Calculated properties

When trigonal SnP₂O₆F₂ in P3̄ is calculated with r2SCAN+rVV10, the shortest P–O bond length is 1.52 Å, the shortest P–F bond length is 1.54 Å and the shortest Sn–O bond length is 2.03 Å.